DFT results

formula	symmetry	system	method	remark	result
HfPd5Al	P4/mmm	-	r²SCAN	-	volume-specific absorption cross-section σ_abs/V of a small sphere in H₂O (400–700 nm) 8.2 μm²/μm³; volume-specific absorption cross-section σ_abs/V of a small sphere in H₂O (700–1350 nm) 3.2 μm²/μm³
Ca3SiN3F	#15	p-type conduction	HSE06 with spin–orbit coupling	-	thermoelectric power at 300 K and a carrier density of 1e+18 cm⁻³ 685 μV K⁻¹; thermoelectric power at 300 K and a carrier density of 1e+19 cm⁻³ 487 μV K⁻¹; thermoelectric power at 300 K and a carrier density of 1e+20 cm⁻³ 294 μV K⁻¹; thermoelectric power at 300 K and a carrier density of 1e+21 cm⁻³ 126 μV K⁻¹
YPS4	#142	point defect Cl_S, site 32g at 0.09 0.11 0.0	r²SCAN with HSE06 band edges	further charges may be stable	300 K emission peak width (FWHM) for capture of a VBM hole by the -1 charge state 0.49 eV
MgNi6Ga5	Cmmm	-	r²SCAN	-	avg. Bader vol. (Mg) 4.9 Å³; avg. Bader vol. (Ni) 13.1 Å³; avg. Bader vol. (Ga) 12.5 Å³
Ag2MgGeS4	#82	-	r²SCAN	-	mean Ag on-site force constant 44 N/m; mean Mg on-site force constant 109 N/m; mean Ge on-site force constant 249 N/m; mean S on-site force constant 139 N/m
La3Zn4Sn4	#71	-	r²SCAN	-	electron occupation of the 5d subshell per lanthanum atom 2.4; centroid of the occupied La 5d PDOS (EF = 0) -2.05 eV; electron occupation of the 4f subshell per lanthanum atom 0.1; centroid of the occupied La 4f PDOS (EF = 0) -1.63 eV; electron occupation of the 3d subshell per zinc atom 9.9; centroid of the occupied Zn 3d PDOS (EF = 0) -7.86 eV
KSrBO3	#194	-	r²SCAN shifted to the HSE06 gap	-	direct-transition absorption onset at α = 1 × 10⁴ cm⁻¹ 5.79 eV; calculated absorption onset relative to the band gap 1.25 eV; direct-transition absorption onset at α = 10 × 10⁴ cm⁻¹ 7.68 eV; direct absorption coefficient at 589 nm 0.00 per μm; theoretical maximum power conversion efficiency of a 0.5 μm thick solar cell from direct absorption 0.0 %
Au2O(SeO3)2	#32	-	r²SCAN+rVV10	-	E_exfol 31.3 meV Å⁻²; exfoliation energy per atom 112 meV per atom; vacuum level shift ΔE_vac across the layer 1.79 eV; single-layer thickness (outermost atoms, center to center) 2.63 Å; center-to-center distance between adjacent layers in the bulk 3.98 Å